Simulation summary

Calculations on Sn3TiS5Te3 in P3m1 with rev-vdW-DF2 yield a volume of the unit cell of 304.8 Å³ and a number of atoms in the cell of 12.
With r2SCAN, we obtain for wurtzite-stannite copper zinc silicon selenide a volume of the unit cell (16 atoms) of 338.2 Å³.
Calculations on Al4MoLa in Pmma with r2SCAN yield a volume of the unit cell (12 atoms) of 238.7 Å³.
Calculations on AgLiO in I4/mmm with r²SCAN+D3(BJ)-ATM yield a volume of the unit cell of 311.7 Å³ and a number of formula units Z of 8.
Calculations on PtY in Pm-3m with PBEsol yield a volume of the unit cell (Z = 1) of 41.08 Å³ and a volume per atom of 20.54 Å³.
With HSE06+D3, we obtain for CdNaCl3 in R-3m a volume of the unit cell (hexagonal axes, 30 atoms) of 780.9 Å³.
Calculations on SbAlF6 in R-3 with PET-MAD-S 1.6+D3(BJ) (machine-learned potential) yield a volume of the unit cell (hexagonal axes, 24 atoms) of 308.8 Å³.
Calculations on ErPSe4 in P-1 with r²SCAN+D4 yield a volume of the unit cell of 323.4 Å³, a number of formula units Z of 2 and a volume per atom of 26.95 Å³.
Calculations on Sb2Sc2Se3Te3 in Cm with rev-vdW-DF2 yield a volume of the unit cell of 558.1 Å³, a number of formula units Z of 2 and a volume per atom of 27.90 Å³.
Calculations on InPOF5 in C2/m with SevenNet-0 (machine-learned potential) yield a volume of the unit cell (32 atoms) of 485.8 Å³.
With PBE, we obtain for PbMgSSe in R3m a volume of the unit cell (hexagonal axes) of 286.3 Å³, a number of formula units Z of 3 and a volume per atom of 23.86 Å³.
With r2SCAN, we obtain for Ni4Pd5 in I4/mmm a volume of the unit cell (Z = 2) of 237.2 Å³.
Calculations on face-centered cubic elemental ruthenium with SevenNet-l3i5 (machine-learned potential) yield a volume of the unit cell (4 atoms) of 55.92 Å³.
Calculations on CoIr2MgC in P4/mmm with BLYP (remark: doubtful) yield a volume of the unit cell of 66.84 Å³ and a number of atoms in the cell of 5.
With r2SCAN, we obtain for SnAuSrF7 in P-1 a volume of the unit cell (40 atoms) of 602.4 Å³.
With PBEsol+D3(BJ), we obtain for CdCa2O2I2 in C2/m a volume of the unit cell of 306.1 Å³ and a number of atoms in the cell of 14.
Calculations on magnesium dibromide in P-3m1 with optB86b-vdW yield a volume of the unit cell (Z = 1) of 79.98 Å³.
With r²SCAN+U, we obtain for EuCo2(AsO4)2 in R-3 a volume of the unit cell (hexagonal axes, Z = 3) of 474.2 Å³.
Calculations on WVS4 in P-6m2 with rev-vdW-DF2 yield a volume of the unit cell (Z = 1) of 105.1 Å³.
Calculations on Ru3LuB in Pm-3m with r2SCAN yield a volume of the unit cell of 71.37 Å³ and a number of atoms in the cell of 5.
Calculations on Ti3S4SeTe in P3m1 with GFN1-xTB (tight binding) (remark: doubtful: it relaxed to a cell whose proportions differ from the given one's by over 8%) yield a volume of the unit cell of 160.9 Å³ and a number of formula units Z of 1.
Calculations on samarium chromate(V) in I41/amd with r2SCAN yield a volume of the unit cell (24 atoms) of 332.4 Å³.
Calculations on Ga4In2Se3S3 in Cm with LDA yield a volume of the unit cell of 569.2 Å³, a number of formula units Z of 2 and a volume per atom of 23.71 Å³.
With SevenNet-0 (machine-learned potential), we obtain for Sn3Rb2CsBr9 in P-3m1 a volume of the unit cell (15 atoms) of 606.3 Å³ and a volume per atom of 40.42 Å³.